| formula | symmetry | method | K0 [GPa] |
|---|---|---|---|
| C14 ZrOs2 | - | r2SCAN | 280 |
| MnSnO4 | Cmmm | r2SCAN+U | 221 |
| Y2Au2Zn15 | No. 166 | r2SCAN | 100 |
| LiBa3Ti5Ta3O21 | No. 36 | LDA | 162 |